NaK2RbI4 (P2/m) by r2SCAN+rVV10 → energy above hull 22 meV/atom, cohesive energy 2.82 eV/atom, density 3.43 g/cm³, formation energy with spin-orbit coupling -1.605 eV/atom
CrAl2Ac3O9 (P-3m1) by r2SCAN+U → energy above hull 0.0 meV/atom, density 8.77 g/cm³, formation energy with spin-orbit coupling -3.518 eV/atom
Rb2MgPu2Se6 (C2/m) by r2SCAN+rVV10 → energy above hull 57 meV/atom, cohesive energy 4.01 eV/atom, density 5.49 g/cm³, formation energy with spin-orbit coupling -1.566 eV/atom
AlPb2TlF8 (P-1) by DFT-r2SCAN → energy above hull 44 meV/atom, cohesive energy 4.39 eV/atom, density 7.00 g/cm³, formation energy with spin-orbit coupling -2.789 eV/atom
FeLi2O3 (C2) by r2SCAN+U → energy above hull 0.0 meV/atom, density 3.81 g/cm³
ZrH2Te (R3m) by DFT-r2SCAN → energy above hull 0.0 meV/atom, cohesive energy 3.84 eV/atom, density 6.44 g/cm³, formation energy with spin-orbit coupling -0.678 eV/atom
Ni3CeRb2S6 (Fmmm) by DFT-r2SCAN → energy above hull 4 meV/atom, cohesive energy 4.28 eV/atom, density 3.95 g/cm³
NpNaCsCl6 (P-31c) by r2SCAN+U → energy above hull 17 meV/atom, density 3.01 g/cm³
Mg2CuCl6 (C2/m) by r2SCAN+U+rVV10 → energy above hull 27 meV/atom, density 2.78 g/cm³
AgCrO4 (C2/m) by r2SCAN+rVV10 → energy above hull 75 meV/atom, cohesive energy 4.27 eV/atom, density 4.54 g/cm³
MnMgCs2H6 (P-3m1) by DFT-r2SCAN → energy above hull 7 meV/atom, cohesive energy 2.30 eV/atom, density 3.41 g/cm³
C2H2CuN3 (P-1) by r2SCAN+rVV10 → energy above hull 212 meV/atom, cohesive energy 4.76 eV/atom, density 2.73 g/cm³